Simulation summary

## ordered Cd0.2Hg0.8Se0.3S0.5Te0.2 (C2)
r2SCAN results
mean separation ⟨d⟩ between selenium and its 4 closest neighbors: 2.664 Å
mean separation ⟨d⟩ between sulfur and its 4 closest neighbors: 2.589 Å